compound, space group, method, result
Ag2PbS2, P-3m1, HSE06 hybrid DFT, unit cell volume (Z = 1) 112.1 Å³
monoclinic sodium orthothioborate, "C2/c, no. 15", r2SCAN meta-GGA, unit cell volume (Z = 4) 574.0 Å³
Tl2BiAsCl8, Immm, SevenNet-l3i5 (machine-learned potential), unit cell volume 837.3 Å³; number of formula units Z 2
Sr7Ag24AuF48, Cmm2, r2SCAN meta-GGA, unit cell volume (Z = 2) 2704 Å³; volume per atom 16.90 Å³
tetragonal IrFeLaSi2, "I-4m2, no. 119", r2SCAN meta-GGA, unit cell volume (Z = 2) 170.4 Å³
monoclinic Pb16O15S, "Cm, no. 8", HSE06+D3, unit cell volume 1225 Å³; number of atoms in the cell 64; volume per atom 19.14 Å³
rhombohedral ZrBrCl, "R3m, no. 160", r2SCAN+rVV10, "unit cell volume (hexagonal axes, 9 atoms) 207.9 Å³; volume per atom 23.10 Å³"
tetragonal InTi5, "P4/mmm, no. 123", r2SCAN meta-GGA, unit cell volume 107.3 Å³; number of atoms in the cell 6
Y2Sc2CSn2, I4/mmm, r2SCAN meta-GGA, unit cell volume (14 atoms) 322.8 Å³
Zn2Ti2O5, P2/m, r2SCAN+U, unit cell volume 208.6 Å³; number of atoms in the cell 18
Ti3Mo2Ge3, P63/mcm, r2SCAN meta-GGA, unit cell volume (Z = 2) 253.4 Å³
trigonal Hg3Pb3S3TeSe2, "P31m, no. 157", DFT (PBEsol), unit cell volume (Z = 1) 378.4 Å³; volume per atom 31.53 Å³
tetragonal Sn4AgNi17Se4, "P4mm, no. 99", r2SCAN meta-GGA, unit cell volume (Z = 1) 364.5 Å³
orthorhombic barium dioxide, "Immm, no. 71", vdW-DF3-opt1, unit cell volume (Z = 2) 108.5 Å³
monoclinic Zr8Al4InFe3Ca12Si4O48, "C2, no. 5", r2SCAN+U, unit cell volume (160 atoms) 1990 Å³; volume per atom 12.44 Å³
Nb2W3Mo4, P-3m1, r2SCAN meta-GGA, unit cell volume (Z = 1) 145.4 Å³; volume per atom 16.16 Å³